Computed values

| formula | symmetry | functional | remark | result |
|---|---|---|---|---|
| ZnMnTeO6 | P-31c | r2SCAN+U | - | total spin moment 0.00 μB per formula unit |
| CsKSi2H6 | R-3m | DFT-PBE | - | net moment 0.00 μB/formula unit |
| YSnSi | Cmcm | rev-vdW-DF2 | - | total magnetic moment per formula unit 0.00 μB |
| TmTl9 | Cmmm | DFT-r2SCAN | 4f moments left out | total magnetic moment per formula unit 0.00 μB |
| Hf2MnSi2 | P4/mbm | DFT-r2SCAN | - | total spin moment 2.61 μB per formula unit |
| BaRh2Zn | R-3m | DFT-r2SCAN | - | total magnetic moment per formula unit 0.00 μ_B |
| full-Heusler ScAu2Al | - | DFT-PBEsol | - | net moment per formula unit 0.00 μB |
| quartz-type BPO4 | P3121 | r2SCAN+rVV10 | - | total magnetic moment per formula unit 0.00 μB |
| VW | Cmmm | DFT-r2SCAN | - | magnetic moment 0.00 μB/formula unit |
| AgMgGaSe3 | P21 | DFT-HSE06 | - | net moment per formula unit 0.00 μB |
| CsVWO6 | Fddd | DFT-r2SCAN | - | total magnetic moment 0.00 μB per formula unit |
| MnRuIn2Sn2 | P4212 | BEEF-vdW | another spin order may be lower | net magnetic moment 3.01 μB/formula unit |
| KCoMnS3 | P21/m | DFT-r2SCAN | - | total magnetic moment 0.00 μB/formula unit |
| BaMn2Sb2 | I4/mmm | r2SCAN0 | in its own antiferromagnetic order | net magnetic moment 0.00 μB per formula unit |
| ζ′-Ag2Ga | - | r2SCAN+rVV10 | - | magnetic moment 0.00 μB per formula unit |
| KTaO3 | Pm-3m | DFT-PBEsol | - | net magnetic moment 0.00 μB per formula unit |
| CuNi2AsO6 | P1 | r2SCAN+U | - | magnetic moment per formula unit 0.00 μB |
| Sc12Cr5C15 | P-62m | DFT-r2SCAN | - | magnetic moment per formula unit 1.63 μB |
| MnFe3 | P2/m | DFT-r2SCAN | another spin order may be lower | total spin moment 7.74 μB/formula unit |
| BaFe2HfO6 | R32 | WC | not the ground state | total magnetic moment per formula unit 7.71 μ_B |
| Nb3VSe8 | Imm2 | rVV10 | another spin order may be lower | magnetic moment 2.87 μB/formula unit |
| LaAcPtGe | Amm2 | DFT-r2SCAN | - | net moment per formula unit 0.00 μB |
| BaPt | Cmcm | r2SCAN+rVV10 | - | total magnetic moment per formula unit 0.00 μB |
| Mn6Co5Ga | Cmmm | DFT-HSE06 | - | magnetic moment 28.45 μB/formula unit |
| TiO | F-43m | DFT-HSE06 | - | magnetic moment per formula unit 0.17 μB |
| HoPtBi | P42/mmc | DFT-PBEsol | another spin order may be lower | magnetic moment per formula unit 3.56 μB |
| TlBiHg4S4 | F-43m | r2SCAN+rVV10 | - | magnetic moment 0.00 μB per formula unit |
| NaLiAl2Te4 | I4 | HSEsol | - | magnetic moment 0.00 μB per formula unit |
| Ag16Zn8TiSi7O32 | P1 | r2SCANh | - | total spin moment per formula unit 0.00 μB |
| YMnTe3 | P2/m | HSE06+D3 | the magnetic order is undecided | total magnetic moment per formula unit 0.00 μ_B |
| CuInSiS4 | I-4 | r2SCAN+rVV10 | - | magnetic moment per formula unit 0.00 μB |
| AgCr4NiTe8 | F-43m | DFT-HSE06 | doubtful; another spin order may be lower | net moment 10.41 μB/formula unit |